DFT results

ordered MgSn0.5Ge0.5N2 [No. 31], arsenic interstitial (As_i); r²SCAN, against HSE06's band edges; defect's donor level, below the conduction-band bottom: 0.82 eV; defect's acceptor level, above the valence-band top: 2.62 eV; defect's deepest level, from the nearer band edge: 1.33 eV
La12ScCo7 intermetallic [No. 148]; DFT (r2SCAN); mean Bader basin volume (La): 32.2 Å³; mean Bader basin volume (Sc): 11.4 Å³; mean Bader basin volume (Co): 23.0 Å³
CaCoGe (calcium cobalt germanide) [No. 12], pressure: 6 GPa; DFT (r2SCAN); density of states within about 0.2 eV of the Fermi level: 0.595 states/eV per atom; shear modulus (Hill average): 39.38 GPa; Young's modulus (Hill average): 100.1 GPa; enthalpy relative to the P4/nmm structure: 116.5 meV/atom; Poisson's ratio (Hill average): 0.271; longitudinal speed of sound in a polycrystal: 4.878 km/s
V2H [I41/amd]; DFT (r2SCAN); resistivity at 300 K: 26 μΩ cm
Ba2HfS4(101)/triclinic HfZrO4(110) [baddeleyite (110)] junction; r²SCAN+rVV10 with HSE06 band edges; valence offset (film less substrate): 2.02 eV; conduction offset (film less substrate): -1.72 eV
K2BiPuO6 (potassium bismuth plutonium oxide) [No. 225]; r²SCAN+U; electrons per atom (filled shells, Pu 6d): 1.7; band centre from the valence band top (filled shells, Pu 6d): -3.69 eV; electrons per atom (filled shells, Pu 5f): 4.7; band centre from the valence band top (filled shells, Pu 5f): -2.53 eV; electrons per atom (filled shells, O 2p): 4.7; band centre from the valence band top (filled shells, O 2p): -2.62 eV
ZrNbRe2 [P4/mmm], +1.12% shear strain between [100] and [001]; HSEsol; lowest optical phonon at the zone centre (negative if imaginary): 129.9 cm⁻¹
ScCuSi [P-62m], holes; r²SCAN + SOC (remark: The undoped crystal's own electrons and holes change the coefficient by 10 μV/K or more up to 10²¹ per cm³ at 300 K, up to 10²¹ at 600 K and up to 10²¹ at 900 K, and the second set's often at heavier doping and lower temperature too. Those values, of which some even have their sign reversed, hang on the overlap, and on giving electrons and holes the same relaxation time. r2SCAN can close a real gap. HSE06 gives these bands no gap); Seebeck coefficient at 900 K (doping 1e+18 per cm³): -4 μV/K; Seebeck coefficient at 900 K (doping 1e+19 per cm³): -4 μV/K; Seebeck coefficient at 900 K (doping 1e+20 per cm³): -3 μV/K; Seebeck coefficient at 900 K (doping 1e+21 per cm³): 11 μV/K